DFT results

| Formula | Symmetry | Case | Method | Remark | Result | observed |
|---|---|---|---|---|---|---|
| Si0.65625Ge0.28125Sn0.0625/Ge0.15625Si0.84375 heterostructure (substrate: Si0.5Ge0.5(001)) | - | - | HSE06 + spin-orbit coupling | - | CBM of Ge0.15625Si0.84375 relative to Si0.65625Ge0.28125Sn0.0625 -0.253 eV; VBM of Si0.65625Ge0.28125Sn0.0625 relative to Ge0.15625Si0.84375 0.176 eV; calculated bandgap of Si0.65625Ge0.28125Sn0.0625 0.926 eV; calculated bandgap of Ge0.15625Si0.84375 0.849 eV | - |
| Ta2NbGa2 | P4/mbm | on the lattice of Ta2NbSi2 | DFT-PBEsol | - | lowest zone-center optical phonon frequency (negative if imaginary) 88.69 cm⁻¹ | - |
| Pt3Al | I4/mcm | (110) surface, ending in half a plane of Pt over Pt | DFT-r2SCAN | - | out-of-plane displacement of outer platinum atoms (positive away from the slab centre) -0.28 Å | - |
| Mg2SnSiN4 | I-42m | - | DFT-r2SCAN | - | mean atomic volume 12 Å³/atom | - |
| CeEu2TaO6 | P2_1/c | - | r2SCAN+U shifted to the HSE06 gap | - | calculated absorption onset energy minus bandgap 0.06 eV; direct absorption onset at α = 10 μm⁻¹ 2.38 eV; α at 589 nm (direct transitions only) 0.00 per μm; ideal solar conversion efficiency of a 0.5 micron thick PV cell without phonon-assisted absorption 18.0 % | - |
| BaLaTcN4 | P21/m | - | DFT-r2SCAN | - | b-axis hole effective mass 4.3 m0; effective mass of holes at an angle of 8° to [101] 6.7 m0; effective mass of holes at an angle of 19° to [10−1] 12 m0 | - |
| KPt3Ga4 | P4/mmm | - | r2SCAN+rVV10 | - | density 9.94 g/cc; signed distance to the hull of all other phases (positive above) 67 meV atom⁻¹; atomisation energy per atom 4.45 eV per atom; total DOS at the Fermi energy 0.47 per eV per atom | - |
| SrMn(PO4)2 | P-3 | - | r2SCAN+U | - | Pugh ratio (K/G) 1.31; speed of longitudinal sound waves 5.81 km/s; transverse elastic wave velocity vt 3.57 km/s; vm 3.94 km/s; θ_Debye 515 K; amorphous limit of the lattice thermal conductivity 1.4 W/m-K | - |
| Zn3WN4 | Pmn2_1 | W vacancy defect (Vac(W)) | r2SCAN with HSE06 band edges | further charges may be stable | transition level ε(+4/+2) measured from the VBM 0.41 eV; transition level ε(+4/+2) measured down from the CBM 3.43 eV; transition level ε(+2/0) measured from the VBM 1.73 eV; transition level ε(+2/0) measured down from the CBM 2.12 eV; transition level ε(0/-1) measured from the VBM 2.65 eV; transition level ε(0/-1) measured down from the CBM 1.19 eV | - |
| YSbO4 | P2_1/c | - | DD-r2SCANH with spin-orbit coupling | - | DD-r2SCANH minimum direct gap minus fundamental gap 0.04 eV | - |
| CsBiO2 | C2/c | - | DFT-r2SCAN | - | Pugh ratio (K/G) 1.91; speed of longitudinal sound waves 2.50 km/s; transverse elastic wave velocity vt 1.39 km/s; vm 1.54 km/s; θ_Debye 158 K; amorphous limit of the lattice thermal conductivity 0.35 W/m-K | - |
| LaAuGa | Imm2 | - | DFT-r2SCAN | - | distance between the nearest gold and gallium atoms 2.69 Å; distance between the nearest lanthanum and gallium atoms 3.15 Å | - |
| NbNiSb | Pnma | 121Sb Mössbauer spectrum | DFT-r2SCAN | - | Sb IS vs. InSb 2.99 mm/s; eQV_zz(Sb) -2.96 mm/s; antimony electric field gradient (Vzz) 6.76 ×10²¹ V/m²; asymmetry parameter of the electric field gradient at Sb 0.01 | - |
| Zn2TiO4 | Fd-3m | - | r2SCAN shifted to the HSE06 gap | - | n∞ 2.06; high-frequency dielectric constant 4.25; optical constant n at 589 nm 2.11; Abbe number Vd 33; direct absorption onset at α = 1 μm⁻¹ 5.33 eV; calculated absorption onset energy minus bandgap 0.18 eV | refractive index 2.17 (at 589 nm) |
| Sr2WN3 | P-1 | at 300 K | DFT-r2SCAN | - | cubic anharmonic force as a percentage of the harmonic force at classical thermal displacements 15; percent of heat-carrying phonon scattering due to four-phonon processes 7; coherence contribution to lattice thermal conductivity in percent 7 | - |
| Sc3Cu4Ga2 | C2/m | - | DFT-r2SCAN | - | bulk modulus B 103 GPa | - |